Simulation summary

formula	symmetry	functional	remark	formation energy [eV per atom]
GaSb3O6	P-1	DFT (r2SCAN)	-	-1.6
double perovskite MnNiO6Sc2	-	hybrid DFT (HSE06)	doubtful: it includes the strain energy of another functional's geometry	-2.7
CrFe3Sb4	No. 164	DFT (r2SCAN)	-	0.1
Cs3KF4	Cmmm	DFT (r2SCAN)	-	-2.8